Calculated properties

Crystal  Space group  System  Theory  Remark  Electron effective mass [electron masses]  lab value
zinc silicate-II  -  -2% axial strain in the [001] direction  LDA  -  0.34  -
BaNiN$_3$ (barium nickel nitride)  C2/m, #12  -  r2SCAN  -  5.80  -
silicon carbide  P3m1, #156  [11$\bar{2}$0]–[0001] shear strain: +1.5%  PBEsol  doubtful  0.35  unstrained SiC (phase not stated): electron mass 0.6 m_e (mean value)
RbTl2CrCl6  P21/c  -  r2SCAN+U+rVV10  -  4.10  -
BaAlGaO4  P1  -  PBEsol  -  0.40  -
C8H4N2S2  P21/c  at 3 GPa  r2SCAN+D3(BJ)  doubtful  3.72  -
K$_2$SrZn$_2$O$_4$ (potassium strontium zinc oxide)  C2/m, #12  -  r2SCAN  -  0.44  -
LiBaIrH6  F-43m  -  r2SCAN  -  0.62  -
Ga$_2$ScAsS$_3$  Cm, #8  -  MGGAC  -  0.47  -
CsAlP$_2$S$_7$  C2, #5  -  r2SCAN+rVV10  -  1.40  -
LiRhS2  P-3m1  -  r2SCAN  -  0.63  -
Sr$_3$CaCoO$_6$ (strontium calcium cobalt oxide)  R$\bar{3}$c, #167  -  r2SCAN+U  -  5.30  -
CaLa$_2$BiO$_6$ (calcium lanthanum bismuth oxide)  R3, #146  -  r2SCAN  -  23.00  -
MgAt$_2$  P$\bar{3}$m1, #164  -  MVS  -  0.46  -
Tl2Ag2CdF6  C2/m  -  r2SCAN  -  1.10  -
CaLa$_2$HfO$_6$ (calcium lanthanum hafnium oxide)  P2$_1$/c, #14  -  PBEsol  -  1.97  -
SrPb$_2$Br$_6$·5H$_2$O  C2/c, #15  -  r2SCAN  -  1.60  -
diboron tetrafluoride  P2$_1$/c, #14  -  r2SCAN+rVV10  -  2.40  -
Ba$_3$SrRe$_2$O$_9$ (barium strontium rhenium oxide)  P6$_3$/m, #176  -  r2SCAN  -  5.00  -
LiCaP$_3$O$_9$  P$\bar{1}$, #2  -  r2SCAN  -  0.55  -
MnH10As4O16  P-1  -  r2SCAN+U+rVV10  -  0.51  -
Ba$_2$ZnS$_3$ (barium zinc sulfide)  Pnma, #62  -  r2SCAN+rVV10  -  0.58  -
Bi$_6$ZnO$_7$(PO$_4$)$_2$  C2, #5  -  r2SCAN  -  0.78  -
CdAlSbSe  R3m, #160  -  LDA  -  0.07  -